Calculated properties

PBEsol gives tetragonal Sc₂LiNaSe₄ (space group I4̄) a cell volume of 446.4 Å³ and a number of formula units Z of 2.